When ordered YMg0.5Zn1.5Pt2 [P-4m2] is calculated with r2SCAN meta-GGA, the wavelength of the reflectance dip is 420 nm and the reflectance at the dip is 41 %.
We ran r2SCAN meta-GGA on BaRhIrZn [R3m] and found that its wavelength of the reflectance dip is 410 nm and its reflectance at the dip is 43 %.
We ran r2SCAN meta-GGA on CrMnFeGa [F-43m] and found that its wavelength of the reflectance dip is 430 nm and its reflectance at the dip is 46 %.
We ran r2SCAN meta-GGA on LaMgZn4 [P6/mmm] and found that its wavelength of the reflectance dip is 670 nm and its reflectance at the dip is 52 %.
We ran r2SCAN+rVV10 on Zr3TaTe8 [R-3m] and found that its wavelength of the reflectance dip is 510 nm and its reflectance at the dip is 23 %.
When Li4Cd [C2/m] is calculated with r2SCAN meta-GGA, the wavelength of the reflectance dip is 440 nm and the reflectance at the dip is 42 %.
When ScRhCu2 [I4/mmm] is calculated with r2SCAN meta-GGA, the wavelength of the reflectance dip is 660 nm and the reflectance at the dip is 47 %.
When KRh2As2 [I4/mmm] is calculated with r2SCAN meta-GGA, the wavelength of the reflectance dip is 740 nm and the reflectance at the dip is 31 %.
We ran r2SCAN meta-GGA on Yb2CdGe2 [P4/mbm] and found that its wavelength of the reflectance dip is 520 nm and its reflectance at the dip is 39 %.
We ran r2SCAN+rVV10 on Sr2YZrAs4 [P2/m] and found that its wavelength of the reflectance dip is 400 nm and its reflectance at the dip is 22 %.
When Hf3CuAu2Al3 [P-62m] is calculated with r2SCAN meta-GGA, the wavelength of the reflectance dip is 460 nm and the reflectance at the dip is 51 %.
We ran r2SCAN meta-GGA on Hf4ZnIn2 [Cmmm] and found that its wavelength of the reflectance dip is 650 nm and its reflectance at the dip is 53 %.
We ran r2SCAN meta-GGA on Ir2InB2 [I4/mmm] and found that its wavelength of the reflectance dip is 690 nm and its reflectance at the dip is 42 %.
We ran r2SCAN meta-GGA on Ca3MgZn8 [R3m] and found that its wavelength of the reflectance dip is 550 nm and its reflectance at the dip is 72 %.
We ran r2SCAN meta-GGA on LaZn3Ga [I4mm] and found that its wavelength of the reflectance dip is 690 nm and its reflectance at the dip is 51 %.
When In2Ga7 [P-31m] is calculated with r2SCAN meta-GGA, the wavelength of the reflectance dip is 660 nm and the reflectance at the dip is 76 %.
We ran r2SCAN meta-GGA on ordered Ba0.5Sr0.5CuAs2 [Amm2] and found that its wavelength of the reflectance dip is 440 nm and its reflectance at the dip is 33 %.
When ordered Ta0.5Nb0.5 [Fd-3m] is calculated with r2SCAN meta-GGA, the wavelength of the reflectance dip is 590 nm and the reflectance at the dip is 43 %.
We ran r2SCAN meta-GGA on VNiAl2 [P4/mmm] and found that its wavelength of the reflectance dip is 620 nm and its reflectance at the dip is 45 %.
When MgFeRh2C [P4/mmm] is calculated with r2SCAN meta-GGA, the wavelength of the reflectance dip is 570 nm and the reflectance at the dip is 48 %.
We ran r2SCAN meta-GGA on La3Zn4Ge4 [Immm] and found that its wavelength of the reflectance dip is 560 nm and its reflectance at the dip is 49 %.
When SrNiZn2Ga [Imm2] is calculated with r2SCAN meta-GGA, the wavelength of the reflectance dip is 430 nm and the reflectance at the dip is 51 %.
We ran r2SCAN+rVV10 on SrCu2Sb2O4Se2 [I4/mmm] and found that its wavelength of the reflectance dip is 650 nm and its reflectance at the dip is 6 %.
We ran r2SCAN meta-GGA on SrCo2Si [P6_3/mmc] and found that its wavelength of the reflectance dip is 600 nm and its reflectance at the dip is 41 %.